Simulation summary

1. cubic perovskite rubidium lead iodide: MS2 cell volume V (5 atoms) 249.3 Å³